PBEsol run on NaLuBi2O6 (R3) finished: cell volume per atom = 14.6 Å3/atom
r²SCAN run on RuCr3Nb2 (P6_3/mmc, no. 194) finished: elastic constant C11 = 232 GPa, elastic constant C12 = 108 GPa, elastic constant C13 = 118 GPa, elastic constant C33 = 317 GPa, elastic constant C44 = 80.6 GPa